Calculations on trigonal potassium tellurate(IV) (P321, #150) with r²SCAN yield a lowest optical phonon at the zone centre (negative if imaginary) of 69.07 cm⁻¹, a mean electronic relative permittivity of 2.705, a long-wavelength refractive index (mean over directions) of 1.645 and a birefringence (extraordinary less ordinary index) of -0.056.